Calculated properties

Task: estimate the GFN1-xTB (tight binding) result for trigonal ordered Ga$_{0.5}$Al$_{0.5}$Sb$_{0.25}$As$_{0.75}$ in P3m1.
Answer: conventional cell volume (8 atoms) 190.4 Å³

Task: estimate the DFT-PBEsol result for monoclinic NbGaSi$_2$ in P2$_1$.
Answer: conventional cell volume 120.2 Å³, number of atoms in the cell 8 and volume per atom 15.03 Å³

Q: What does DFT (r2SCAN) give for monoclinic ordered Zn$_{0.5}$Cd$_{0.5}$Sn$_2$O$_3$ in Pm?
A: The conventional cell volume is 216.8 Å³, the number of atoms in the cell is 12 and the volume per atom is 18.07 Å³.

Q: What does r2SCAN+rVV10 give for Ba4SbAsO in I4mm?
A: The conventional cell volume is 483.8 Å³, the number of formula units Z is 2 and the volume per atom is 34.56 Å³.

Task: estimate the MACE-MPA-0 (machine-learned potential) result for ZrWSi in P-62m.
Answer: conventional cell volume (Z = 3) 150.6 Å³ and volume per atom 16.74 Å³

Task: estimate the SevenNet-0 (machine-learned potential) result for A15 GaNb$_3$ in Pm$\bar{3}$n.
Answer: conventional cell volume 140.3 Å³ and number of formula units Z 2

Task: estimate the r2SCAN+rVV10 result for trigonal LuLi$_3$P$_2$ in P$\bar{3}$m1.
Answer: conventional cell volume 92.28 Å³, number of formula units Z 1 and volume per atom 15.38 Å³

Task: estimate the SevenNet-0 (machine-learned potential) result for rhombohedral ZnPbTe$_2$ in R$\bar{3}$m.
Answer: conventional cell volume (hexagonal axes, 12 atoms) 352.6 Å³

Q: What does DFT (LDA) give for trigonal SnAlCaH in P3m1?
A: The conventional cell volume (Z = 1) is 76.70 Å³.

Task: estimate the DFT (r2SCAN) result for tetragonal HgRu$_2$Ba$_2$As$_2$ in I4/mmm.
Answer: conventional cell volume 357.4 Å³ and number of atoms in the cell 14

Q: What does DFT (r2SCAN) give for hexagonal AlCaB$_4$ in P6/mmm?
A: The conventional cell volume is 60.12 Å³, the number of formula units Z is 1 and the volume per atom is 10.02 Å³.

Task: estimate the PET-OMat-S (machine-learned potential) result for Na3Ag3Sb2 in R-3m.
Answer: conventional cell volume (hexagonal axes, 24 atoms) 632.4 Å³

Q: What does revTPSS give for rhombohedral bismuth?
A: The conventional cell volume (hexagonal axes, 6 atoms) is 208.3 Å³ and the volume per atom is 34.72 Å³.

Q: What does r2SCAN+rVV10 give for monoclinic U$_2$AgTl$_3$Se$_6$ in C2/m?
A: The conventional cell volume (Z = 2) is 679.4 Å³ and the volume per atom is 28.31 Å³.

Task: estimate the DFT (LDA) result for SiO2 in P6222.
Answer: conventional cell volume 122.5 Å³ and number of atoms in the cell 9

Q: What does PET-OMat-S (machine-learned potential) give for AlB2-type plutonium diboride (remark: not the ground state)?
A: The conventional cell volume (3 atoms) is 34.11 Å³.